crystal  symmetry  functional  result
Al2Ag2TeSe3  C2  r²SCAN+rVV10  average on-site IFC (Ag) 49 N/m; average on-site IFC (Al) 162 N/m; average on-site IFC (Te) 133 N/m; average on-site IFC (Se) 135 N/m
Mg4Se3S  Pmn21  r²SCAN+rVV10  average on-site IFC (Mg) 102 N/m; average on-site IFC (Se) 114 N/m; average on-site IFC (S) 124 N/m
TeSeO4  Cc  DFT-r2SCAN  average on-site IFC (Te) 335 N/m; average on-site IFC (Se) 507 N/m; average on-site IFC (O) 203 N/m
KCrP2S7  C2  DFT-r2SCAN  average on-site IFC (K) 13 N/m; average on-site IFC (Cr) 188 N/m; average on-site IFC (P) 371 N/m; average on-site IFC (S) 159 N/m
Ba2IrO5  Pnma  DFT-r2SCAN  average on-site IFC (Ba) 92 N/m; average on-site IFC (Ir) 714 N/m; average on-site IFC (O) 178 N/m
As2Te2S  R-3m  r²SCAN+rVV10  average on-site IFC (As) 80 N/m; average on-site IFC (Te) 92 N/m; average on-site IFC (S) 59 N/m
γ-InSe  R3m  r²SCAN+rVV10  average on-site IFC (In) 128 N/m; average on-site IFC (Se) 112 N/m
LuCuO3  Pnma  DFT-r2SCAN  average on-site IFC (Lu) 204 N/m; average on-site IFC (Cu) 389 N/m; average on-site IFC (O) 199 N/m
Ag3FeV2O8  C2/c  r²SCAN+U  average on-site IFC (Ag) 49 N/m; average on-site IFC (Fe) 207 N/m; average on-site IFC (V) 701 N/m; average on-site IFC (O) 214 N/m
FeMg2SrH8  P-3m1  DFT-r2SCAN  average on-site IFC (Sr) 77 N/m; average on-site IFC (Mg) 106 N/m; average on-site IFC (Fe) 542 N/m; average on-site IFC (H) 82 N/m
CuMgO2  I41/amd  DFT-r2SCAN  average on-site IFC (Cu) 215 N/m; average on-site IFC (Mg) 171 N/m; average on-site IFC (O) 190 N/m
delafossite CuEuO2  -  DFT-r2SCAN  average on-site IFC (Eu) 184 N/m; average on-site IFC (Cu) 198 N/m; average on-site IFC (O) 176 N/m
NaMnVO4  Pnma  r²SCAN+U  average on-site IFC (Na) 55 N/m; average on-site IFC (Mn) 125 N/m; average on-site IFC (V) 789 N/m; average on-site IFC (O) 225 N/m
TiNiTeO6  P-31c  r²SCAN+U  average on-site IFC (Ni) 121 N/m; average on-site IFC (Ti) 350 N/m; average on-site IFC (Te) 732 N/m; average on-site IFC (O) 240 N/m
Mo5Ge3C  P63/mcm  DFT-r2SCAN  average on-site IFC (Mo) 206 N/m; average on-site IFC (Ge) 191 N/m; average on-site IFC (C) 217 N/m
SrNi2TeO6  R3  r²SCAN+U  average on-site IFC (Sr) 153 N/m; average on-site IFC (Ni) 160 N/m; average on-site IFC (Te) 715 N/m; average on-site IFC (O) 211 N/m
BaCrSe2F  P21/m  DFT-r2SCAN  average on-site IFC (Ba) 81 N/m; average on-site IFC (Cr) 176 N/m; average on-site IFC (Se) 98 N/m; average on-site IFC (F) 95 N/m
NbGaBa2O6  Fm-3m  DFT-r2SCAN  average on-site IFC (Ba) 135 N/m; average on-site IFC (Ga) 198 N/m; average on-site IFC (Nb) 449 N/m; average on-site IFC (O) 171 N/m
Cr4InMgSe8  F-43m  DFT-r2SCAN  average on-site IFC (Mg) 89 N/m; average on-site IFC (In) 119 N/m; average on-site IFC (Cr) 147 N/m; average on-site IFC (Se) 118 N/m
Gd2SiO4Te  Pbcm  DFT-r2SCAN  average on-site IFC (Gd) 155 N/m; average on-site IFC (Si) 691 N/m; average on-site IFC (O) 259 N/m; average on-site IFC (Te) 106 N/m
PtY2BaO5  P4/mbm  DFT-r2SCAN  average on-site IFC (Ba) 92 N/m; average on-site IFC (Y) 210 N/m; average on-site IFC (Pt) 446 N/m; average on-site IFC (O) 175 N/m
Sn2MnI6  P-31m  r²SCAN+U+rVV10  average on-site IFC (Mn) 46 N/m; average on-site IFC (Sn) 55 N/m; average on-site IFC (I) 44 N/m
ZnGeO3  Pnma  DFT-r2SCAN  average on-site IFC (Zn) 151 N/m; average on-site IFC (Ge) 392 N/m; average on-site IFC (O) 242 N/m
CuSiAsS  R3m  DFT-r2SCAN  average on-site IFC (Cu) 78 N/m; average on-site IFC (Si) 224 N/m; average on-site IFC (As) 182 N/m; average on-site IFC (S) 185 N/m